{"formula": "Sc₂Rh₂Ga₃Ge", "sg": "#8", "xc": "r2SCAN", "resistivity times mean free path along worst axis [×10⁻¹⁶ Ω m²]": 19.5}
{"formula": "ordered Hf₀.₅Ti₀.₅Te₂", "sg": "#12", "xc": "r2SCAN", "density of states within about 0.4 eV of the Fermi level [states/eV per atom]": 0.390}